DFT results

| formula | space group | case | functional | remark | result |
|---|---|---|---|---|---|
| TiRuNi2 | P4/mmm | - | r2SCAN | - | resistivity times mean free path, ρλ (in the basal plane) 9.658 10⁻¹⁶ Ω m²; resistivity times mean free path, ρλ (along c) 6.616 10⁻¹⁶ Ω m² |
| Br2 F1 La1 | P6_3/mmc, hexagonal | uniaxial strain ε = -0.75% along [11-20] | PBEsol+D3(BJ) | doubtful: it relaxed to a cell whose proportions differ from the given one's by over 8% | energy relative to the unstrained cell 0.341 meV/atom; uniaxial stress, positive in tension -0.602 GPa |
| Cu3 Pd1 Zn4 | P4/mmm, tetragonal | - | r2SCAN | - | unscreened plasma energy of free electrons 8.74 eV; least unscreened plasma energy over polarisations 8.57 eV; lowest plasmon 13.20 eV; plasmonic quality −ε1/ε2 at 633 nm 6.6; sunlight absorbed by an opaque piece 16 %; daylight through a 10 nm film 61 % |
| Cl5 I1 Ti2 | Amm2, orthorhombic | - | r2SCAN+U+rVV10 | - | mean field temperature 559 K; Curie Weiss temperature -475 K; magnon bandwidth 310 meV; fastest magnon speed 140 km/s |
| Ti4InPN2 | P-6m2 | - | r2SCAN | - | plasma frequency 2.73 eV; rms Fermi velocity 3.11 ×10⁵ m/s; resistivity times mean free path 22.7 ×10⁻¹⁶ Ω m²; lowest plasma frequency 2.60 eV; highest plasma frequency 2.98 eV; resistivity times mean free path along best axis 20.9 ×10⁻¹⁶ Ω m² |
| Br6 Rh1 Sb1 | C2, monoclinic | - | r2SCAN+rVV10 | - | exfoliation energy 12.7 meV/Å²; exfoliation energy 62 meV/atom; layer ionisation energy 6.33 eV |
| P3 Pt1 Se4 Y8 | R-3m, rhombohedral | - | r2SCAN | - | plasma frequency 1.94 eV; rms Fermi velocity 2.43 ×10⁵ m/s; resistivity times mean free path 35.8 ×10⁻¹⁶ Ω m²; lowest plasma frequency 1.91 eV; highest plasma frequency 2.01 eV; resistivity times mean free path along best axis 35.4 ×10⁻¹⁶ Ω m² |
| Al9 Ca1 Y2 | R-3m, rhombohedral | - | r2SCAN | metallic, and in good metals electrons carry most of the heat | electronic thermal conductivity by Wiedemann Franz at 300 K 22 W/(m K); bulk over shear modulus 2.14; longitudinal sound speed 6.21 km/s; transverse sound speed 3.33 km/s; mean sound speed 3.72 km/s; Debye temperature 410 K; minimum lattice thermal conductivity 0.98 W/(m K) |
| RhCuSe4 | P2/m | Mn substituting for Cu, 1 in 4 | PET-OMat-S (machine-learned potential) | - | substitution energy -0.45 eV |
| Ni2 Se3 Sn1(0001) slab | P-3m1, trigonal | film thickness 10.1 Å | PBEsol | - | work function 4.57 eV |
| beta-silver metavanadate | Cm, monoclinic | oxygen vacancy, 2a position, fractional coordinates 0.43, 0, 0.85, equilibrated with the crystal's decomposition phases | r2SCAN with HSE06 band edges | - | formation energy with Fermi level at valence band top (charge +2) -1.72 eV; formation energy with Fermi level at valence band top (charge +1) -0.27 eV; formation energy with Fermi level at valence band top (charge 0) 2.42 eV; formation energy with Fermi level at valence band top (charge -1) 4.27 eV |
| GaV4S8 | F-43m | - | r2SCAN | - | mean phonon frequency (Ga) 188 cm-1; mean phonon frequency (V) 235 cm-1; mean phonon frequency (S) 272 cm-1 |
| Li2PuSe3 | C2/m | - | HSE06 | - | computed band gap 1.17 eV |
| GdPdAl | Pnma | - | r2SCAN | - | shear modulus 33 GPa; Young's modulus 89 GPa |
| BaCoTeO6 | C2 | - | r2SCAN+U | - | elastic constant (C44) 36.2 GPa; elastic constant (C55) 37.8 GPa; elastic constant (C66) 58.9 GPa; elastic constant (C15) 17.3 GPa; elastic constant (C25) -18.4 GPa; elastic constant (C35) 0.5 GPa |
| C1 Si3 | C2/m, monoclinic | (001) in-plane biaxial strain of -0.75% | HSE06 | - | density of states within about 0.2 eV of the Fermi level 0.124 states/eV per atom; energy relative to the unstrained cell 1.126 meV/atom; mean in-plane stress, positive in tension -1.542 GPa |
| Y6Hf12Ga4N9 | P-1 | - | r2SCAN | - | magnetic moment 0.00 μB/atom |
| germanium oxide | - | silver hopping between interstitial positions, α-quartz, singly positive | RPA+ on r2SCAN's orbitals | this method missed its lab check | migration barrier (along [0 0 1]) 0.16 eV |
| In1 Pd1 Y1 | P-62m, hexagonal | - | r2SCAN | - | shear modulus 27.7 GPa; Young's modulus 75.6 GPa; Poisson ratio 0.37; density 7.89 g/cm³; hydrostatic bulk modulus 93.5 GPa; universal anisotropy index 1.6 |
| Mg1 Sb3 Zn2 | P2_1/c, monoclinic | - | HSE06 | - | computed band gap 0.81 eV |
| Al1 La1 Ni1 Zn2 | Imm2, orthorhombic | - | r2SCAN | - | permittivity at 633 nm (ε1) -4.3; permittivity at 633 nm (ε2) 13 |
| As1 Ba1 H1 Zn1 | P3m1, trigonal | - | HSE06 | - | computed band gap 1.83 eV |
| S1 Te4 Zn5 | Imm2, orthorhombic | - | r2SCAN+rVV10 and r2SCAN | - | electron Frohlich coupling 0.302; electron polaron binding 8.7 meV; electron polaron mass 0.15 m_e; hole Frohlich coupling 0.592; hole polaron binding 17 meV; hole polaron mass 0.45 m_e |
| Al1 B3 N1 Sb3 | R3m, rhombohedral | - | TM | - | density of states within about 0.2 eV of the Fermi level 0.315 states/eV per atom |
| Al1 F6 Ga1 | R-3, rhombohedral | gallium vacancy, at the chemical potential limit most favorable to the defect | r2SCAN with HSE06 band edges | - | formation energy with Fermi level in mid gap 3.80 eV |
| Al3 In2 Sb5 | C2, monoclinic | - | r2SCAN+rVV10 | - | formation energy -0.22 eV/atom |
| RbPbPdF6 | Imma | - | HSE06 | - | computed least direct gap 3.03 eV |
| Ti3Ta2C4 | C2/m | - | r2SCAN | - | rms displacement at 298 K (C, a) 0.059 Å; rms displacement at 298 K (C, b) 0.057 Å; rms displacement at 298 K (C, c) 0.059 Å |
| P2_1/c NdSe2(100)/F-43m CdSe(110) heterojunction | - | - | r2SCAN+rVV10 with HSE06 band edges | 4f levels left out | valence offset (film less substrate) 0.65 eV; conduction offset (film less substrate) -0.29 eV |
| Mn(SO4)(OH)·2H2O | P21/c | - | r2SCAN+U+rVV10 | - | electron density of states mass 2.1 m_e; effective density of conduction states at 300 K 7.6e+19 per cm³; distance to the next conduction band of its spin 0.00 eV; distance to the conduction bottom of the other spin 2.31 eV; hole mass 8.3 m_e; hole density of states mass 7.1 m_e |
| cristobalite-like germanium diselenide | I-42d, tetragonal | neutral selenium vacancy, in the selenium-rich limit | r2SCAN+rVV10 | - | formation energy 1.56 eV |
| ScNbZn6 | P4/mmm | - | r2SCAN | - | quadrupole coupling size (Nb) 24.0 MHz; highest NQR line (Nb) 4.00 MHz |